- Ca4RhZn3 (Pmm2): DFT-r2SCAN dNN(Rh–Zn) 2.50 Å, closest Zn–Zn contact distance 2.54 Å, dNN(Ca–Rh) 2.95 Å, dNN(Ca–Zn) 3.03 Å